Simulation summary

Within SOGGA11, Hf₂NbNi₄Ge₄ (Immm) (remark: doubtful: it includes the strain energy of another functional's geometry) is found to have an energy of formation of -0.61 eV per atom.

BiP₅ (P2₁/m) was studied in HSE06 + SOC, where its undoped Seebeck coefficient (best conducting, 300 K) equals -60 μV/K, its undoped Seebeck coefficient (best conducting, 600 K) equals -53 μV/K, its undoped Seebeck coefficient (best conducting, 900 K) equals -42 μV/K, its undoped Seebeck coefficient (second, 300 K) equals 25 μV/K, its undoped Seebeck coefficient (second, 600 K) equals 48 μV/K and its undoped Seebeck coefficient (second, 900 K) equals 62 μV/K.

Within r2SCAN, Cs₂IrO₂F₄ (C2/m) is found to have an electrons per atom (filled shells, Cs 5p) of 5.9, a band centre from the valence band top (filled shells, Cs 5p) of -7.10 eV, an electrons per atom (filled shells, Ir 5d) of 6.1, a band centre from the valence band top (filled shells, Ir 5d) of -5.23 eV, an electrons per atom (filled shells, O 2p) of 4.7 and a band centre from the valence band top (filled shells, O 2p) of -3.33 eV.

A Cl-on-S substitution (Cl_S) in CsDyS₄ (P4/nbm) was studied in HSE06 (remark: further charges may be stable; 4f levels left out), where its transition level above valence band (+1/-1) equals 0.57 eV and its transition level below conduction band (+1/-1) equals 1.43 eV.

RbMnPuCl₆ (P-31c) was studied in r2SCAN+U+rVV10, where its energy above hull equals 53 meV/atom, its density equals 3.50 g/cm³ and its formation energy with spin-orbit coupling equals -2.090 eV/atom.

Within PBEsol+DMFT at 600 K with a fixed double counting, SrCoRh (P4/nmm) (double counting: fixed, bands: pbesol, kelvin: 600) is found to have a magnetic ions' share of the states at the poorer edge of the gap by DMFT, taken as 0 if there is no gap or a wide band sets it of 0.00 %.

V₅Pt₄Ga (P4/mmm) was studied in r2SCAN, where its states at the Fermi level per eV per atom of its element (V 3d) equals 0.92, its states at the Fermi level per eV per atom of its element (Pt 5d) equals 0.19, its states at the Fermi level per eV per atom of its element (Ga 4s) equals 0.016 and its states at the Fermi level per eV per atom of its element (Ga 4p) equals 0.091.

LaSc₆Zr₂ (P-6m2) was studied in r2SCAN, where its site moments (La) equals 0.08 μB.